According to r2SCAN+rVV10, TiMo3Se2Te6 [No. 156] (-1% uniaxial strain along [1-100]) has a lowest optical phonon frequency at Γ (imaginary shown as negative) of 14.32 cm-1.